derived from AMSET without the carriers' screening of phonons (r²SCAN's bands fitted to HSE06's, with spin-orbit coupling), and from the phonons' Boltzmann equation (r²SCAN) predicts that BaLa$_2$ZnTe$_5$ (I4/mcm) (temperature: 300) has a dimensionless figure of merit at 900 K, optimised over electron concentration, with the phonon thermal conductivity scaled from 300 K of 0.76.